First-principles data

Crystal; Space group; Theory; Remark; Result; observed
orthorhombic Sc2ZrAuCu2Al3; Amm2, #38; LDA; -; average DOS within approximately ±0.2 eV of the Fermi level 0.690 states/eV per atom; -
monoclinic Li2In2SiS6; Cc, #9; HSE06; -; calculated E_g 3.3 eV; band gap 3.61 eV
tetragonal Zr2Ni2AlBi; I-42d, #122; r²SCAN+SOC; The undoped crystal's own electrons and holes change the coefficient by 10 μV/K or more up to 10¹⁹ per cm³ at 600 K and up to 10²⁰ at 900 K, and the second set's often at heavier doping and lower temperature too. Those values, of which some even have their sign reversed, hang on the gap, and on giving electrons and holes the same relaxation time. HSE06 gives these bands a gap of 0.68 eV; "undoped conductivity σ along lattice vector a divided by scattering time τ at 600 K 0.029 ×10¹⁸ per Ω m s; undoped conductivity σ along lattice vector a divided by scattering time τ at 900 K 0.46 ×10¹⁸ per Ω m s; relaxation-time-normalized electrical conductivity of the undoped crystal parallel to the c axis at 600 K 0.021 ×10¹⁸ per Ω m s; relaxation-time-normalized electrical conductivity of the undoped crystal parallel to the c axis at 900 K 0.35 ×10¹⁸ per Ω m s"; -
rhombohedral FeTi2(PO4)3; R-3c, #167; r²SCAN+U shifted to the HSE06 gap; -; "calculated excess of the optical onset over the energy gap 0.03 eV; E_onset (direct absorption, α = 10/μm) 0.54 eV; direct absorption coefficient at 589 nm 0.00 per μm; ideal solar cell efficiency η (thickness L = 0.5 μm, direct absorption) 4.0 %"; -